Q: What does r²SCAN+rVV10 give for a-Si$_{43}$C$_{36}$H$_{21}$ (density 2.448 g/cm³) (remark: a learned potential made the glass)?
A: The pressure is -3.5 GPa.